Calculated properties

formula	space group	system	theory	remark	specific surface energy [J/m²]
Zr3O(11-21)	P6_3/mcm, #193	-	DFT (r2SCAN)	-	1.78
NaZn2InTe4(102)	I-42m, #121	-	DFT (r2SCAN)	-	0.25
BiPd2O4(001)	P-1, #2	terminated by half a layer of Pd over BiO	DFT (r2SCAN)	-	1.10
Ir3Ge2Te(031)	Pnma, #62	-	r2SCAN+rVV10	-	1.35
caesium tribromide(11-20)	R-3m, #166	6.4 Å film	hybrid DFT (HSE06)	-	0.04
BaGdO3(10-17)	R-3c, #167	-	DFT (r2SCAN)	-	0.76
Pd2Sn(010)	Pnma, #62	8.7 Å film	r2SCAN-L	doubtful: it includes the strain energy of another functional's geometry	1.08
Lu2Ni2In	P4/mbm	(100) surface, 7.2 Å film	DFT-PBEsol	-	1.59
Fe8Pt	I4/mmm	(112) surface	DFT (r2SCAN)	-	2.46
CuInS2	R3m	(11-20) surface, 9.7 Å film	r2SCAN+D4	-	0.55
K2PbSnBr2Cl4	P21/c	(010) surface	r2SCAN+rVV10	-	0.21
BaZnSi(11-20)	P6_3/mmc, #194	4.3 Å film	BEEF-vdW	doubtful: it includes the strain energy of another functional's geometry	0.68
ordered La3IrTe1.5Se0.5(001)	C2/m, #12	terminated by half a layer of Se over La	r2SCAN+rVV10	-	0.98
Ta6Ga5(21-30)	P6_3/mmc, #194	-	DFT (r2SCAN)	-	2.33
TiW3P4	Pm	(101) surface	DFT-PBEsol	-	1.86
Na2BaSiS4(211)	I-42m, #121	-	DFT (r2SCAN)	-	0.51
Mg4B6O13(321)	I-43m, #217	-	DFT (r2SCAN)	may be polar	1.58
Mg2MnNb2O8(100)	C2/c, #15	-	r2SCAN+U	-	1.07
sodium trioxovanadate(V)	Cc, #9	(010) facet	r2SCAN+rVV10	-	0.62
Al5As3Se3(110)	Pmm2, #25	-	r2SCAN+rVV10	-	0.97
MnCoGa2(101)	P4/mmm, #123	-	DFT (r2SCAN)	-	1.60
La4Cu(310)	I4/m, #87	-	DFT (r2SCAN)	-	0.77
Fe6CoGe(11-20)	R-3m, #166	-	DFT (r2SCAN)	-	2.17
Rb2WS4	Pnma	(102) surface	r2SCAN+rVV10	-	0.26